Calculated properties

HfSnS₂Te₂ in P3̄m1 by DFT (LDA) => B0 44 GPa
Ca₄Mg₃In in R3̄m by DFT-r2SCAN => B0 29 GPa